Computed values

formula  symmetry  system  theory  result
strontium copper scandium sulfide (SrCuScS₃)  Cmcm, no. 63  Fe at the Sc position  DD-RSH-CAM  ε(0/-1) − Ev 0.79 eV; Ec − ε(0/-1) 1.60 eV
rocksalt BaSe  -  Se diffusing interstitially, path: the easiest  HSE06 on a learned potential's paths  E_mig 0.08 eV